Simulation summary

compound; space group; theory; unit-cell volume (Z = 2) [Å³]
Zn2InSe4; I-4, no. 82; r2SCAN+rVV10; 346.4